With r2SCAN meta-GGA, we obtain for intermetallic AlRh₂Ni (space group P4/mmm, #123) a unit cell volume of 50.69 Å³, a number of formula units Z of 1 and a volume per atom of 12.67 Å³.
With PBEsol+D3, we obtain for ordered AlP₀.₄As₀.₂Sb₀.₄ (space group I-4m2, #119) a unit-cell volume (20 atoms) of 481.6 Å³.
With MACE-MPA-0 (machine-learned potential), we obtain for hafnium zirconium arsenide (HfZrAs₄) (space group Pmn2₁, #31) a cell volume of 227.6 Å³ and a number of formula units Z of 2.
With GGA-PBEsol, we obtain for sodium chromium tin iodide (Na₂CrSnI₆) (space group R3, #146) a unit cell volume (hexagonal axes, 30 atoms) of 1064 Å³ and a volume per atom of 35.47 Å³.
Calculations on lithium manganese oxide (Li₂Mn₂O₇) (space group C2/c, #15) with r2SCAN+rVV10 yield a unit cell volume of 546.5 Å³ and a number of atoms in the cell of 44.
Calculations on Sn3Ge2Si (space group P3m1) with PET-OMAD-S (machine-learned potential) yield a conventional cell volume (Z = 2) of 336.1 Å³.
With PET-MAD-S 1.6+D3(BJ) (machine-learned potential), we obtain for Li2NbBiO6 (space group R3) a volume of the conventional unit cell (hexagonal axes, Z = 3) of 344.3 Å³.
With r2SCAN+rVV10, we obtain for IOF₃ (space group P2₁2₁2₁, #19) a unit cell volume of 296.2 Å³ and a number of atoms in the cell of 20.
With GGA-PBE, we obtain for calcium magnesium fluoride (Ca₃MgF₈) (space group Immm, #71) a volume of the conventional unit cell of 361.1 Å³ and a number of atoms in the cell of 24.
With PET-OMat-S (machine-learned potential), we obtain for intermetallic Pd₄Zn₅ (space group I4/mmm, #139) a unit cell volume of 266.1 Å³, a number of atoms in the cell of 18 and a volume per atom of 14.78 Å³.
Calculations on Ga2SbF (space group P-6m2) with DFT-LDA yield a cell volume (Z = 2) of 182.1 Å³ and a volume per atom of 22.76 Å³.
Calculations on yellow-phase CsSnI₃ (space group Pnma, #62) with revPBE yield a cell volume of 1046 Å³ and a number of formula units Z of 4.
Calculations on ZrTaVMoS8 (space group Pmm2) with rVV10 yield a volume of the unit cell (12 atoms) of 237.8 Å³.
With r2SCAN+D3(BJ), we obtain for As₃SbSTe₅ (space group R3m, #160) a unit cell volume (hexagonal axes, 30 atoms) of 820.2 Å³ and a volume per atom of 27.34 Å³.
Calculations on vanadium tin platinum selenide (VSn₂PtSe₈) (space group P-3m1, #164) with r2SCAN+rVV10 yield a volume of the conventional unit cell of 284.8 Å³, a number of formula units Z of 1 and a volume per atom of 23.73 Å³.
With HSE06+D3(BJ), we obtain for tantalum silver chloride (Ta₂AgCl₁₂) (space group P-1, #2) a volume of the unit cell of 374.5 Å³ and a number of formula units Z of 1.